Ba2AuZn3In4 in P-4m2, no. 115 was studied in r2SCAN, where its interband contribution to ε_2 at 0.5 eV equals 53, its interband contribution to ε_2 at 0.75 eV equals 29, its interband contribution to ε_2 at 1 eV equals 25, its interband contribution to ε_2 at 1.25 eV equals 23, its interband contribution to ε_2 at 1.5 eV equals 25 and its interband contribution to ε_2 at 2 eV equals 16.
Within r2SCAN, Hf4AlSnC2 in P-6m2, no. 187 is found to have an interband contribution to ε_2 at 0.5 eV of 35, an interband contribution to ε_2 at 0.75 eV of 24, an interband contribution to ε_2 at 1 eV of 28, an interband contribution to ε_2 at 1.25 eV of 25, an interband contribution to ε_2 at 1.5 eV of 20 and an interband contribution to ε_2 at 2 eV of 15.
Within r2SCAN, La3Cu4P4O2 in I4/mmm, no. 139 is found to have an interband contribution to ε_2 at 3 eV of 13 and an interband contribution to ε_2 at 5 eV of 6.0.
Within r2SCAN, LaYAuZn in F-43m, no. 216 is found to have an interband contribution to ε_2 at 0.5 eV of 73, an interband contribution to ε_2 at 0.75 eV of 43, an interband contribution to ε_2 at 1 eV of 32, an interband contribution to ε_2 at 1.25 eV of 22, an interband contribution to ε_2 at 1.5 eV of 17 and an interband contribution to ε_2 at 2 eV of 13.
Within r2SCAN, Ti2W2C3 in C2/m, no. 12 is found to have an interband contribution to ε_2 at 3 eV of 17 and an interband contribution to ε_2 at 5 eV of 12.
Within r2SCAN, Sc4RuIn3 in P4/mmm, no. 123 is found to have an interband contribution to ε_2 at 3 eV of 13 and an interband contribution to ε_2 at 5 eV of 11.
Within r2SCAN, Pd4SnSb in C2/m is found to have an interband contribution to ε_2 at 0.5 eV of 83, an interband contribution to ε_2 at 0.75 eV of 38, an interband contribution to ε_2 at 1 eV of 24, an interband contribution to ε_2 at 1.25 eV of 18, an interband contribution to ε_2 at 1.5 eV of 16 and an interband contribution to ε_2 at 2 eV of 15.
Within r2SCAN, Nb2AuC in R-3m, no. 166 is found to have an interband contribution to ε_2 at 0.5 eV of 25, an interband contribution to ε_2 at 0.75 eV of 41, an interband contribution to ε_2 at 1 eV of 34, an interband contribution to ε_2 at 1.25 eV of 33, an interband contribution to ε_2 at 1.5 eV of 26 and an interband contribution to ε_2 at 2 eV of 16.
Ta7Ir in Pm-3 was studied in r2SCAN, where its interband contribution to ε_2 at 3 eV equals 19 and its interband contribution to ε_2 at 5 eV equals 9.2.
NdMn12 in I-4m2, no. 119 was studied in r2SCAN, where its interband contribution to ε_2 at 0.5 eV equals 35, its interband contribution to ε_2 at 0.75 eV equals 43, its interband contribution to ε_2 at 1 eV equals 34, its interband contribution to ε_2 at 1.25 eV equals 31, its interband contribution to ε_2 at 1.5 eV equals 26 and its interband contribution to ε_2 at 2 eV equals 18.
AuZn15 in P-6m2, no. 187 was studied in r2SCAN, where its interband contribution to ε_2 at 3 eV equals 13 and its interband contribution to ε_2 at 5 eV equals 1.8.
Within r2SCAN, HfFeCoSi2 in I-4m2, no. 119 is found to have an interband contribution to ε_2 at 0.5 eV of 47, an interband contribution to ε_2 at 0.75 eV of 35, an interband contribution to ε_2 at 1 eV of 24, an interband contribution to ε_2 at 1.25 eV of 25, an interband contribution to ε_2 at 1.5 eV of 17 and an interband contribution to ε_2 at 2 eV of 15.